Crystal & Symmetry & System & Functional & Defect formation energy [eV] \\
\hline
hexagonal HfTa2Nb3N6 & P-6m2 & neutral hafnium antisite on the tantalum site, 48-atom cell, from the pure elements & PBEsol & -1.00 \\